Computed values

When RhPd3 (space group I4/mmm) is calculated with DFT-PBEsol, the conventional cell volume (8 atoms) is 114.4 Å³.
We ran DFT-r2SCAN on Nb2Ru5GeB2 (space group P4/mbm) and found that its conventional cell volume (20 atoms) is 254.6 Å³ and its volume per atom is 12.73 Å³.
When Ca2GeTe4 (space group P21/m) is calculated with DFT-r2SCAN, the conventional cell volume is 460.5 Å³, the number of atoms in the cell is 14 and the volume per atom is 32.89 Å³.
We ran PET-OMAD-S (machine-learned potential) on PtAu (space group P-6m2) and found that its conventional cell volume (2 atoms) is 31.97 Å³.
When perovskite BiRhO3 is calculated with r2SCAN+rVV10, the conventional cell volume is 241.0 Å³ and the number of atoms in the cell is 20.
When IrNi3Ge2Si2 (space group Pm) is calculated with DFT-r2SCAN, the conventional cell volume (Z = 1) is 106.1 Å³.
We ran PET-OMat-S+D3(BJ) (machine-learned potential) on AlIn3P2As2 (space group Pm) and found that its conventional cell volume is 203.9 Å³, its number of atoms in the cell is 8 and its volume per atom is 25.49 Å³.
We ran DFT-PBEsol on ScCuGa4 (space group I4/mmm) and found that its conventional cell volume (24 atoms) is 370.8 Å³ and its volume per atom is 15.45 Å³.
When PdZr8P4Se8 (space group R-3m) is calculated with DFT-r2SCAN, the conventional cell volume (hexagonal axes) is 1366 Å³ and the number of atoms in the cell is 63.
When Zr2Cu2Ga3 (space group Cmcm) is calculated with DFT-r2SCAN, the conventional cell volume is 457.0 Å³ and the number of atoms in the cell is 28.
When NaGeI3 (space group P21/m) is calculated with r2SCAN+rVV10, the conventional cell volume (10 atoms) is 350.7 Å³ and the volume per atom is 35.07 Å³.
When ZnIrNbO6 (space group P4_2nm) is calculated with DFT-r2SCAN, the conventional cell volume is 200.3 Å³ and the number of formula units Z is 2.
When HfZrNiSi3 (space group Amm2) is calculated with MACE-MPA-0 (machine-learned potential), the conventional cell volume (Z = 2) is 193.9 Å³.
When AgNCO (space group R3m) is calculated with DFT-PBEsol, the conventional cell volume (hexagonal axes) is 177.1 Å³, the number of atoms in the cell is 12 and the volume per atom is 14.76 Å³.
We ran DFT-PBEsol on ZnCuAg4 (space group C2/m) and found that its conventional cell volume is 184.0 Å³ and its number of atoms in the cell is 12.
We ran MS-PBEl on B19 MoRh and found that its conventional cell volume is 57.71 Å³, its number of atoms in the cell is 4 and its volume per atom is 14.43 Å³.
When Mn2As (space group P4/nmm) is calculated with DFT-r2SCAN, the conventional cell volume (Z = 2) is 94.14 Å³.
We ran rVV10 on Pb2V2O5(SeO3)2 (space group P-1) and found that its conventional cell volume (Z = 2) is 489.9 Å³.
We ran AM05 on ordered VSi1.5Ge0.5 (space group Amm2) and found that its conventional cell volume is 154.8 Å³, its number of atoms in the cell is 12 and its volume per atom is 12.90 Å³.
We ran PBE+D3(BJ) on cotunnite-type CaH2 (space group Pnma) and found that its conventional cell volume (Z = 4) is 136.1 Å³ and its volume per atom is 11.34 Å³.
We ran DFT-r2SCAN on K3RbSr4Bi4 (space group I4mm) and found that its conventional cell volume is 1119 Å³ and its number of formula units Z is 2.
We ran r2SCAN+U on Ga2VO4 (space group Imma) and found that its conventional cell volume (Z = 4) is 292.3 Å³.
When BiW2Se3SBr2Cl (space group P-1) is calculated with DFT-r2SCAN, the conventional cell volume (Z = 4) is 1059 Å³ and the volume per atom is 26.48 Å³.
We ran GFN1-xTB (tight binding) on GeSi3 (space group R3m) and found that its conventional cell volume (hexagonal axes) is 270.4 Å³, its number of formula units Z is 3 and its volume per atom is 22.53 Å³.